Calculated properties

When SrMn2As2 (P-3m1) is calculated with vdW-DF2, the conventional cell volume is 121.9 Å³ and the number of atoms in the cell is 5.
When Al5ZnO8 (F-43m) is calculated with GGA-PBEsol, the unit cell volume (Z = 4) is 539.5 Å³.